- tetragonal BaRb₂Se₄Sn (I-42m, tetragonal): r2SCAN+rVV10 energy separation between the two highest valence bands 0.00 eV
- trigonal Bi₂Mg₂Ra (P-3m1, trigonal): r2SCAN+rVV10 energy separation between the two highest valence bands 0.00 eV
- monoclinic Cs₂F₄KRb (P2/m, monoclinic): r2SCAN energy separation between the two highest valence bands 0.01 eV
- orthorhombic K₂NaNpO₅ (Immm, orthorhombic): r2SCAN energy separation between the two highest valence bands 0.27 eV
- Ag3TaTe2Se2 (Cmm2): r2SCAN+rVV10 energy separation between the two highest valence bands 0.02 eV
- trigonal IO₈PaS₂ (P-3m1, trigonal): r2SCAN energy separation between the two highest valence bands 0.00 eV
- monoclinic C₄H₈ClN (P2₁/c, monoclinic): r2SCAN+rVV10 energy separation between the two highest valence bands 0.00 eV
- monoclinic CaHgSiO₄·H₂O (Cc, monoclinic): r2SCAN energy separation between the two highest valence bands 0.09 eV